With Boltzmann equation in PET-MAD, on a structure that the potential relaxed and DFT didn't, we obtain for CdPdF4 in #12 (temperature: 300) an average phonon thermal conductivity at 300 K from Boltzmann transport with an ML potential of 2.54 W/mK, a κL along the highest-κL direction (BTE, MLIP, 300 K) of 3.27 W/mK, a min. principal κL (300 K, BTE, MLIP) of 1.70 W/mK, a κL,max/κL,min at 300 K (MLIP, BTE) of 1.92, an average isotopically pure lattice thermal conductivity at 300 K (BTE, machine-learning potential) of 2.55 W/mK and a mean relative phonon linewidth at 300 K (BTE, machine-learning potential) of 7.1 %.
Calculations on BaCd2P2 in #164 (temperature: 300) with Boltzmann equation in PET-OMat, on a structure that the potential relaxed and DFT didn't yield an average phonon thermal conductivity at 300 K from Boltzmann transport with an ML potential of 3.55 W/mK, a κL along the highest-κL direction (BTE, MLIP, 300 K) of 3.76 W/mK, a min. principal κL (300 K, BTE, MLIP) of 3.13 W/mK, a κL,max/κL,min at 300 K (MLIP, BTE) of 1.20, an average isotopically pure lattice thermal conductivity at 300 K (BTE, machine-learning potential) of 3.64 W/mK and a mean relative phonon linewidth at 300 K (BTE, machine-learning potential) of 1.8 %.
With Boltzmann equation in PET-MAD, on a structure that the potential relaxed and DFT didn't, we obtain for Y2O3 (yttrium(III) oxide) in #167 (temperature: 300) an average phonon thermal conductivity at 300 K from Boltzmann transport with an ML potential of 13.78 W/mK, a κL along the highest-κL direction (BTE, MLIP, 300 K) of 13.88 W/mK, a min. principal κL (300 K, BTE, MLIP) of 13.58 W/mK, a κL,max/κL,min at 300 K (MLIP, BTE) of 1.02, an average isotopically pure lattice thermal conductivity at 300 K (BTE, machine-learning potential) of 13.78 W/mK and a mean relative phonon linewidth at 300 K (BTE, machine-learning potential) of 1.6 %. Experimentally, Y2O3 (bixbyite, Ia-3) has a thermal conductivity of 13 W/(m K) (300 K).
With Boltzmann equation in PET-OMat, on a structure that the potential relaxed and DFT didn't, we obtain for LaLuP2O8 in Pc (temperature: 300) an average phonon thermal conductivity at 300 K from Boltzmann transport with an ML potential of 1.91 W/mK, a κL along the highest-κL direction (BTE, MLIP, 300 K) of 2.26 W/mK, a min. principal κL (300 K, BTE, MLIP) of 1.73 W/mK, a κL,max/κL,min at 300 K (MLIP, BTE) of 1.31, an average isotopically pure lattice thermal conductivity at 300 K (BTE, machine-learning potential) of 1.92 W/mK and a mean relative phonon linewidth at 300 K (BTE, machine-learning potential) of 2.5 %.
With Boltzmann equation in PET-MAD, on a structure that the potential relaxed and DFT didn't, we obtain for Rb3GaS3 in #12 (temperature: 300) an average phonon thermal conductivity at 300 K from Boltzmann transport with an ML potential of 0.76 W/mK, a κL along the highest-κL direction (BTE, MLIP, 300 K) of 0.95 W/mK, a min. principal κL (300 K, BTE, MLIP) of 0.60 W/mK, a κL,max/κL,min at 300 K (MLIP, BTE) of 1.59, an average isotopically pure lattice thermal conductivity at 300 K (BTE, machine-learning potential) of 0.77 W/mK and a mean relative phonon linewidth at 300 K (BTE, machine-learning potential) of 5.0 %.
With Boltzmann equation in PET-MAD, on a structure that the potential relaxed and DFT didn't, we obtain for Pb2TeO5 in #15 (temperature: 300) an average phonon thermal conductivity at 300 K from Boltzmann transport with an ML potential of 1.19 W/mK, a κL along the highest-κL direction (BTE, MLIP, 300 K) of 1.67 W/mK, a min. principal κL (300 K, BTE, MLIP) of 0.93 W/mK, a κL,max/κL,min at 300 K (MLIP, BTE) of 1.79, an average isotopically pure lattice thermal conductivity at 300 K (BTE, machine-learning potential) of 1.19 W/mK and a mean relative phonon linewidth at 300 K (BTE, machine-learning potential) of 5.8 %.
Calculations on SrNiRh2O6 in #162 (temperature: 300) with Boltzmann equation in PET-OMat (on a structure that the potential relaxed and DFT didn't) yield an average phonon thermal conductivity at 300 K from Boltzmann transport with an ML potential of 3.20 W/mK, a κL along the highest-κL direction (BTE, MLIP, 300 K) of 3.80 W/mK, a min. principal κL (300 K, BTE, MLIP) of 2.10 W/mK, a κL,max/κL,min at 300 K (MLIP, BTE) of 1.77, an average isotopically pure lattice thermal conductivity at 300 K (BTE, machine-learning potential) of 3.20 W/mK and a mean relative phonon linewidth at 300 K (BTE, machine-learning potential) of 2.1 %.
With Boltzmann equation in PET-OMAD (on a structure that the potential relaxed and DFT didn't), we obtain for BiNbO4 (bismuth niobate) in #13 (temperature: 300) an average phonon thermal conductivity at 300 K from Boltzmann transport with an ML potential of 2.10 W/mK, a κL along the highest-κL direction (BTE, MLIP, 300 K) of 2.70 W/mK, a min. principal κL (300 K, BTE, MLIP) of 1.60 W/mK, a κL,max/κL,min at 300 K (MLIP, BTE) of 1.74, an average isotopically pure lattice thermal conductivity at 300 K (BTE, machine-learning potential) of 2.10 W/mK and a mean relative phonon linewidth at 300 K (BTE, machine-learning potential) of 5.5 %.